r²SCAN gives WPt12Sn3 (space group P4/mmm) a local magnetic moment on W of 0.63 μB.